Calculated properties

Er4Ir7Ge6 (Im-3m); r2SCAN; ε2^inter(3 eV): 18; ε2^inter(5 eV): 10